Computed values

| compound | space group | functional | remark | result |
|---|---|---|---|---|
| rhombohedral Ge2RuNbO6 | R3 | r²SCAN | another spin order may be lower | total spin moment 0.96 μB/formula unit |
| tetragonal YTi2BiO6 | I4mm | r²SCAN | another spin order may be lower | magnetic moment 1.72 μB/formula unit |